Formula; Space group; Method; Remark; Result
Sn2PbSiO8; Cmm2; PBEsol; -; cell volume (24 atoms) 274.3 Å³
V3MoMn4; Pmmm; r²SCAN; -; "volume of the unit cell 96.46 Å³; number of formula units Z 1"
Li2SnF6; P-31m; HSE06; -; "unit cell volume 97.83 Å³; number of formula units Z 1"
TaPtZn2; P4mm; PET-OMat-S (machine-learned potential); -; "conventional cell volume 61.76 Å³; number of atoms in the cell 4"
Be7SiN6; C222; r²SCAN; -; unit-cell volume (28 atoms) 198.8 Å³
Ti3NiAg2Al15; Cm; PBEsol; -; cell volume V (42 atoms) 668.2 Å³
Mo4VN4; I4/m; PBEsol; -; volume of the unit cell (Z = 2) 183.1 Å³
GaAlBAs3; P3m1; SevenNet-0 (machine-learned potential); -; "cell volume 120.0 Å³; number of atoms in the cell 6"
W3Mo3Te8; R-3; rev-vdW-DF2; -; volume of the unit cell (hexagonal axes, 84 atoms) 2148 Å³
Ag4Se; P-6; r2SCAN+rVV10; -; volume of the conventional unit cell (5 atoms) 98.90 Å³
Bi6S2Te7; C2/m; LDA; doubtful: it relaxed to a cell whose proportions differ from the given one's by over 8%; unit-cell volume (30 atoms) 940.3 Å³
Ba2Ag2Te3; C2/m; r²SCAN; -; "unit-cell volume 948.4 Å³; number of atoms in the cell 28"